DFT results

1. InGaAs₂ (001) [P4̄m2] [zincblende (100)]/AgGaS₂ (101) [I4̄2d]: r2SCAN+rVV10 with HSE06 band edges valence band discontinuity ΔEv (positive if higher in InGaAs₂) 1.23 eV, conduction band discontinuity ΔEc (positive if higher in InGaAs₂) -0.49 eV